When GaMn$_3$Ti$_4$ (P4/mmm, tetragonal) is calculated with r2SCAN meta-GGA, the density ρ is 6.27 g/cc.

When Ba2CrTiSe6 (P-3m1) is calculated with r²SCAN+rVV10, the density ρ is 5.58 g/cc.